PtSeS (P21/m), at 300 K / r2SCAN+rVV10 / frequency at which the normalised accumulated lattice thermal conductivity reaches 50%: 72 cm⁻¹ / frequency at which the normalised accumulated lattice thermal conductivity reaches 90%: 125 cm⁻¹